Calculated properties

r²SCAN+U run on tetragonal BaNdMn2O5 (P4/mmm, #123) finished: Im ε_inter at ħω = 0.5 eV = 0.00, Im ε_inter at ħω = 0.75 eV = 0.00, Im ε_inter at ħω = 1 eV = 0.00, Im ε_inter at ħω = 1.25 eV = 0.23, Im ε_inter at ħω = 1.5 eV = 0.23, Im ε_inter at ħω = 2 eV = 0.10
r²SCAN with HSE06 band edges run on NbO/GaN(0001) contact (remark: this method failed its lab check) finished: barrier height Φ_Bn = -0.34 eV, barrier height Φ_Bp = 3.50 eV
r²SCAN+U+rVV10 run on monoclinic CuGeO3 (P2/m, #10), (10-1) face finished: surface ionization potential (IP) = 7.20 eV
r²SCAN+rVV10 with HSE06 band edges run on Ga2AsP(100) [zincblende (110)] deposited on Ca4Sb2O(001) finished: valence band offset (Ga2AsP relative to Ca4Sb2O) = -0.350 eV, conduction band offset (Ga2AsP relative to Ca4Sb2O) = 0.0453 eV